Calculated properties

Cu3Au4Ga in Cmmm, orthorhombic
functional: r2SCAN meta-GGA
unit cell volume (Z = 2): 253.9 Å³

Ba2FeSnO6 in Cmmm
functional: DFT (PBEsol)
unit cell volume: 526.3 Å³
number of atoms in the cell: 40
volume per atom: 13.16 Å³

Ga4BP5 in R3m, rhombohedral
functional: HSE12
unit cell volume (hexagonal axes, 30 atoms): 555.9 Å³

Sr3Sc2O5Se in P4/mmm, tetragonal
functional: MACE-MPA-0 (machine-learned potential)
unit cell volume: 186.1 Å³
number of atoms in the cell: 11
volume per atom: 16.92 Å³

InMoO in P-3, trigonal
functional: r2SCAN meta-GGA
unit cell volume (Z = 24): 1194 Å³
volume per atom: 16.58 Å³

DyCuGe in P63mc
functional: optB86b-vdW
unit cell volume (Z = 2): 111.1 Å³
volume per atom: 18.52 Å³

CdMg2SeTe2 in C222, orthorhombic
functional: r2SCAN meta-GGA
unit cell volume: 339.2 Å³
number of atoms in the cell: 12

MgY2Te4 in C2/m
functional: HSE06 hybrid DFT
unit cell volume (14 atoms): 453.0 Å³
volume per atom: 32.36 Å³

low cristobalite (silicon dioxide)
functional: WC
unit cell volume: 179.9 Å³
number of atoms in the cell: 12

cubic cuprous sulfide
functional: DFT (PBE)
unit cell volume: 173.8 Å³
number of formula units Z: 4
volume per atom: 14.48 Å³

ScTiP2 in P4/mmm, tetragonal
functional: PET-OMAD-S (machine-learned potential)
unit cell volume (Z = 1): 65.17 Å³
volume per atom: 16.29 Å³

Ga2BP3 in P3m1, trigonal
functional: PET-MAD-S 1.6 (machine-learned potential)
unit cell volume: 103.4 Å³
number of atoms in the cell: 6

Sr5N2Se2 in C2/m, monoclinic
functional: DFT-LDA
unit cell volume: 447.1 Å³
number of formula units Z: 2

Rb2CaHg2Se4 in C2/m
functional: r2SCAN+rVV10
unit cell volume (18 atoms): 535.3 Å³
volume per atom: 29.74 Å³

SnI2O3S2 in P3121
functional: r2SCAN+D3(BJ)
unit cell volume (Z = 3): 617.4 Å³

MgBeZn2Te4 in R3m, rhombohedral
functional: r2SCAN meta-GGA
unit cell volume (hexagonal axes): 679.7 Å³
number of atoms in the cell: 24

Mn3CuAs2 in P4mm, tetragonal
functional: DFT (PBEsol)
unit cell volume: 79.67 Å³
number of atoms in the cell: 6

BaAuGe3 in I4mm, tetragonal
functional: MACE-MPA-0 (machine-learned potential)
unit cell volume: 237.2 Å³
number of atoms in the cell: 10

In2Ga2ScAlN6 in P1, triclinic
functional: PET-OMat-S+D3(BJ) (machine-learned potential)
unit cell volume: 156.4 Å³
number of atoms in the cell: 12

YNi2Ga4 in I4/mmm, tetragonal
functional: SevenNet-l3i5 (machine-learned potential)
unit cell volume: 217.4 Å³
number of formula units Z: 2

CaLa2CoBi in Imma
functional: r2SCAN meta-GGA
unit cell volume (Z = 4): 587.7 Å³

Fe2CoNi in P4/mmm, tetragonal
functional: DFT (PBEsol)
unit cell volume (Z = 1): 43.97 Å³

PbIBr in R-3
functional: DFT (PBE)
unit cell volume (hexagonal axes, Z = 18): 3380 Å³
volume per atom: 62.59 Å³

Na2ScTiS4 in P2/m, monoclinic
functional: SevenNet-0 (machine-learned potential)
unit cell volume: 155.6 Å³
number of formula units Z: 1